Ti2RhNiAg2Al2 (P4mm)
functional: DFT-PBEsol
unit cell volume: 118.8 Å³
number of atoms in the cell: 8
volume per atom: 14.85 Å³

Sr2MnGaS5 (strontium manganese gallium sulfide) (P1, No. 1)
functional: DFT-r2SCAN
unit-cell volume: 810.0 Å³
number of atoms in the cell: 36
volume per atom: 22.50 Å³

InSn intermetallic (I41/amd, No. 141)
functional: DFT-r2SCAN
unit cell volume (8 atoms): 214.1 Å³

Sc2O3 (P-3m1)
functional: DFT-HSE06
conventional cell volume (Z = 1): 54.75 Å³

H2MgHgO2F2 (Pm, No. 6)
functional: r2SCAN-L
cell volume V (8 atoms): 84.24 Å³
volume per atom: 10.53 Å³

CoNi3Ge4 (cobalt nickel germanide) (Pm, No. 6)
functional: DFT-PBEsol
unit cell volume: 104.0 Å³
number of atoms in the cell: 8

Li7BiSe2 (lithium bismuth selenide) (Ibam, No. 72)
functional: r2SCANh
unit cell volume: 1469 Å³
number of formula units Z: 8

Mg2ZrO4 (magnesium zirconium oxide) (P-4m2, No. 115)
functional: DFT-r2SCAN
cell volume V: 884.0 Å³
number of formula units Z: 11